DFT (r2SCAN) predicts that cubic HgLuBr₃ (Pm-3m) has a unit-cell volume of 164.3 Å³ and a number of formula units Z of 1.
PET-OMAD-S (machine-learned potential) predicts that monoclinic Zr₃CN₂ (C2/m) has a unit-cell volume (12 atoms) of 145.3 Å³ and a volume per atom of 12.11 Å³.
MACE-MPA-0 (machine-learned potential) predicts that tetragonal Ga₄NiLa₂Ge₂ (I4/mmm) has a unit-cell volume (Z = 2) of 380.5 Å³ and a volume per atom of 21.14 Å³.
r2SCAN+rVV10 gives orthorhombic Na₂K₄S₃ (Ama2) a unit-cell volume of 945.7 Å³ and a number of atoms in the cell of 36.
DFT (r2SCAN) gives Y2RhIr3Ge4 (P-4m2) a unit-cell volume (Z = 1) of 177.0 Å³.
DFT (r2SCAN) predicts that tetragonal Zn₃Pt (P4/mmm) has a unit-cell volume (Z = 1) of 57.44 Å³.
r2SCAN+rVV10 predicts that rhombohedral Ca₂N (dicalcium nitride) (R-3m) has a unit-cell volume (hexagonal axes, Z = 3) of 214.5 Å³.
r2SCAN+rVV10 predicts that CuSn2Sb3 (R3m) has a unit-cell volume (hexagonal axes, Z = 3) of 463.0 Å³.
LDA+SOC predicts that cubic NbFrN₂ (Fd-3m) has a unit-cell volume (Z = 8) of 685.9 Å³.
DFT (r2SCAN) predicts that tetragonal ZnCaO₂ (I4₁/amd) has a unit-cell volume (16 atoms) of 190.4 Å³.
DFT (PBEsol) gives orthorhombic B₅Al₃PSb₇ (Pmm2) a unit-cell volume (Z = 1) of 333.7 Å³ and a volume per atom of 20.86 Å³.
DFT (PBE) predicts that tetragonal MoWMgCaO₈ (I-4) has a unit-cell volume of 297.4 Å³ and a number of formula units Z of 2.
DFT (r2SCAN) predicts that UBC (Cmcm) has a unit-cell volume of 145.8 Å³, a number of formula units Z of 4 and a volume per atom of 12.15 Å³.
MACE-MPA-0 (machine-learned potential) gives orthorhombic Co₅FeMn₆ (Immm) a unit-cell volume of 283.7 Å³ and a number of formula units Z of 2.
PET-MAD-S 1.6 (machine-learned potential) predicts that rhombohedral Al4C3 (R-3m) has a unit-cell volume (hexagonal axes) of 242.1 Å³ and a number of formula units Z of 3.
DFT (PBEsol) gives CsRb3IrCuC4 (P3m1) a unit-cell volume of 259.9 Å³, a number of atoms in the cell of 10 and a volume per atom of 25.99 Å³.
GFN1-xTB (tight binding) gives hexagonal Ga₂InAs₃ (P6₃mc) a unit-cell volume (Z = 2) of 294.1 Å³ and a volume per atom of 24.51 Å³.
PET-OMat-S (machine-learned potential) predicts that CaN2 (I4/mmm) has a unit-cell volume of 78.03 Å³ and a number of atoms in the cell of 6.
DFT (r2SCAN) gives hexagonal Ru₂CeBa₃O₉ (P6₃/mmc) a unit-cell volume of 442.8 Å³, a number of atoms in the cell of 30 and a volume per atom of 14.76 Å³.
rev-vdW-DF2 predicts that barite-type strontium sulfate has a unit-cell volume (24 atoms) of 308.6 Å³.
rVV10 predicts that monoclinic C₈H₁₀N₂ (P2₁/c) has a unit-cell volume (40 atoms) of 342.5 Å³ and a volume per atom of 8.562 Å³.
MACE-MPA-0 (machine-learned potential) gives CoPt2Fe (Pmmm) a unit-cell volume (Z = 1) of 55.34 Å³.
hybrid DFT (HSE06) predicts that orthorhombic In₄Ba₅Te₄S₇ (Imm2) has a unit-cell volume of 1290 Å³ and a number of formula units Z of 2.
PET-OMat-S (machine-learned potential) predicts that monoclinic Co₅MoTaW (Cm) has a unit-cell volume (Z = 2) of 201.4 Å³.
DFT (r2SCAN) gives trigonal TlGeIrO₆ (P-31c) a unit-cell volume (Z = 2) of 212.2 Å³ and a volume per atom of 11.79 Å³.
hybrid DFT (HSE06) gives CsRbSn4Br10 (I422) a unit-cell volume of 1149 Å³ and a number of atoms in the cell of 32.
SevenNet-l3i5 (machine-learned potential) predicts that monoclinic In₂Ag₂S₃O (Pm) has a unit-cell volume (Z = 1) of 167.5 Å³.
r2SCAN+rVV10 predicts that orthorhombic Y₅As₄Te (Immm) has a unit-cell volume (20 atoms) of 506.0 Å³.
DFT (LDA) gives rhombohedral Ga₂SeS (R3m) a unit-cell volume (hexagonal axes) of 265.6 Å³, a number of formula units Z of 3 and a volume per atom of 22.14 Å³.
SevenNet-0 (machine-learned potential) gives monoclinic CrMoC₂Se₂ (P2/m) a unit-cell volume (Z = 1) of 88.08 Å³.
DFT (PBEsol) predicts that cubic Al₂AgNi (Fm-3m) has a unit-cell volume of 219.9 Å³ and a number of atoms in the cell of 16.
DFT (LDA) gives rhombohedral Cu₂GeCl₆ (R-3) a unit-cell volume (hexagonal axes, Z = 3) of 516.2 Å³.